First-principles data

tetragonal Al2AsP in P-4m2 ((2,2) superlattice) was studied in DFT (PBEsol), where its mean κ_lat (T = 300 K) equals 38.55 W/m-K, its lattice thermal conductivity perpendicular to the c axis at 300 K equals 44.06 W/m-K, its c-axis component of the lattice thermal conductivity tensor at 300 K equals 27.52 W/m-K and its orientation-averaged phonon thermal conductivity at 300 K for isotopically pure material equals 38.55 W/m-K.

Within r2SCAN+rVV10, rhombohedral AuScO2 in R-3m is found to have a ρ of 8.33 g/cm3, a decomposition energy (negative if stable) of 26 meV/atom and a cohesive energy per atom of 5.89 eV/atom.